We ran DFT-r2SCAN on Li4Be3(PO4)3Cl (space group P-43n) (at 600 K) and found that its frequency below which heat is carried (50%) is 65 cm-1 and its frequency below which heat is carried (90%) is 171 cm-1.

We ran DFT-r2SCAN on UVSe3 (uranium vanadium selenide) (space group Pnma) (temperature: 600 K) and found that its frequency below which heat is carried (50%) is 38 cm-1 and its frequency below which heat is carried (90%) is 138 cm-1.

We ran r2SCAN+rVV10 on orthorhombic WTe2 (temperature: 300 K) and found that its frequency below which heat is carried (50%) is 41 cm-1 and its frequency below which heat is carried (90%) is 90 cm-1.

When Zn2Ga2O5 (zinc gallium oxide) (space group R3m) (temperature: 300 K) is calculated with DFT-r2SCAN, the frequency below which heat is carried (50%) is 80 cm-1 and the frequency below which heat is carried (90%) is 218 cm-1.

When Bi2Se3 (bismuth selenide) (space group P2_1/m) (temperature: 300 K) is calculated with r2SCAN+rVV10, the frequency below which heat is carried (50%) is 23 cm-1 and the frequency below which heat is carried (90%) is 90 cm-1.

When Cu2(OH)3Cl (space group P21/m) (at 300 K) is calculated with r2SCAN+rVV10, the frequency below which heat is carried (50%) is 60 cm-1 and the frequency below which heat is carried (90%) is 195 cm-1.

We ran DFT-r2SCAN on BaGeTeO6 (space group P-6c2) (temperature: 300 K) and found that its frequency below which heat is carried (50%) is 67 cm-1 and its frequency below which heat is carried (90%) is 258 cm-1.

We ran r2SCAN+rVV10 on In4ZnP4S (space group R3m) (temperature: 300 K) and found that its frequency below which heat is carried (50%) is 43 cm-1 and its frequency below which heat is carried (90%) is 84 cm-1.

We ran DFT-r2SCAN on Sr3MgIrO6 (strontium magnesium iridium oxide) (space group R-3c) (temperature: 300 K) and found that its frequency below which heat is carried (50%) is 69 cm-1 and its frequency below which heat is carried (90%) is 214 cm-1.

When Ag2GaS3 (silver gallium sulfide) (space group Cc) (temperature: 300 K) is calculated with DFT-r2SCAN, the frequency below which heat is carried (50%) is 25 cm-1 and the frequency below which heat is carried (90%) is 63 cm-1.

We ran r2SCAN+U on Mn2VO6 (manganese vanadium oxide) (space group P4_2/mnm) (temperature: 600 K) and found that its frequency below which heat is carried (50%) is 126 cm-1 and its frequency below which heat is carried (90%) is 310 cm-1.

When Mg2MnWO6 (space group R3) (at 300 K) is calculated with r2SCAN+U, the frequency below which heat is carried (50%) is 62 cm-1 and the frequency below which heat is carried (90%) is 122 cm-1.

We ran DFT-r2SCAN on Mg2Sc3CrS8 (magnesium scandium chromium sulfide) (space group R-3m) (temperature: 300 K) and found that its frequency below which heat is carried (50%) is 54 cm-1 and its frequency below which heat is carried (90%) is 143 cm-1.

When LiPdAlF6 (space group P-31c) (at 300 K) is calculated with DFT-r2SCAN, the frequency below which heat is carried (50%) is 68 cm-1 and the frequency below which heat is carried (90%) is 129 cm-1.

We ran r2SCAN+U on CoSO4F (space group P-1) (temperature: 600 K) and found that its frequency below which heat is carried (50%) is 78 cm-1 and its frequency below which heat is carried (90%) is 332 cm-1.

When AlSiP3 (space group Pnma) (temperature: 600 K) is calculated with DFT-r2SCAN, the frequency below which heat is carried (50%) is 80 cm-1 and the frequency below which heat is carried (90%) is 221 cm-1.

We ran DFT-r2SCAN on NaErO2 (sodium erbium oxide) (space group R-3m) (temperature: 600 K) and found that its frequency below which heat is carried (50%) is 84 cm-1 and its frequency below which heat is carried (90%) is 181 cm-1.

When double perovskite WCaSr2O6 (space group P2_1/c) (temperature: 300 K) is calculated with DFT-r2SCAN, the frequency below which heat is carried (50%) is 56 cm-1 and the frequency below which heat is carried (90%) is 150 cm-1.

When rutile GeO2 (space group P42/mnm) (at 600 K) is calculated with DFT-r2SCAN, the frequency below which heat is carried (50%) is 142 cm-1 and the frequency below which heat is carried (90%) is 354 cm-1.

When SiC (space group P6_3mc) (temperature: 600 K) is calculated with DFT-r2SCAN, the frequency below which heat is carried (50%) is 220 cm-1 and the frequency below which heat is carried (90%) is 388 cm-1.

When antiperovskite Mg3SbN (temperature: 300 K) is calculated with DFT-r2SCAN, the frequency below which heat is carried (50%) is 86 cm-1 and the frequency below which heat is carried (90%) is 270 cm-1.

We ran r2SCAN+rVV10 on Nb(S2)(P2S6) (space group Cmce) (at 300 K) and found that its frequency below which heat is carried (50%) is 38 cm-1 and its frequency below which heat is carried (90%) is 132 cm-1.

We ran r2SCAN+U on Sr2CoTeO6 (space group P21/c) (at 600 K) and found that its frequency below which heat is carried (50%) is 63 cm-1 and its frequency below which heat is carried (90%) is 583 cm-1.

We ran DFT-r2SCAN on SrSc2O4 (strontium scandium oxide) (space group Fd-3m) (temperature: 600 K) and found that its frequency below which heat is carried (50%) is 78 cm-1 and its frequency below which heat is carried (90%) is 232 cm-1.

When Ca3ZnMnO6 (space group R-3c) (at 300 K) is calculated with r2SCAN+U, the frequency below which heat is carried (50%) is 74 cm-1 and the frequency below which heat is carried (90%) is 285 cm-1.

We ran r2SCAN+rVV10 on BaCaZnSb2 (barium calcium zinc antimonide) (space group Cmc2_1) (temperature: 300 K) and found that its frequency below which heat is carried (50%) is 43 cm-1 and its frequency below which heat is carried (90%) is 110 cm-1.

When Ga2BaGe2O8 (space group P2_1/c) (temperature: 300 K) is calculated with DFT-r2SCAN, the frequency below which heat is carried (50%) is 35 cm-1 and the frequency below which heat is carried (90%) is 125 cm-1.

We ran DFT-r2SCAN on Hf3Zn3N (hafnium zinc nitride) (space group Fd-3m) (temperature: 300 K) and found that its frequency below which heat is carried (50%) is 50 cm-1 and its frequency below which heat is carried (90%) is 140 cm-1.

We ran DFT-r2SCAN on SrZnSbF (space group P4/nmm) (at 300 K) (remark: These force constants put the top of the spectrum at 290 cm⁻¹, where frozen waves give 316, so the fit is doubtful) and found that its frequency below which heat is carried (50%) is 46 cm-1 and its frequency below which heat is carried (90%) is 104 cm-1.

When MnSrPF (space group P4/nmm) (temperature: 600 K) is calculated with DFT-r2SCAN, the frequency below which heat is carried (50%) is 66 cm-1 and the frequency below which heat is carried (90%) is 153 cm-1.

We ran r2SCAN+U on LiMn3H6Se8O24 (space group R-3) (temperature: 300 K) and found that its frequency below which heat is carried (50%) is 35 cm-1.

When TiPdTeO6 (space group P-31c) (temperature: 300 K) is calculated with DFT-r2SCAN, the frequency below which heat is carried (50%) is 65 cm-1 and the frequency below which heat is carried (90%) is 159 cm-1.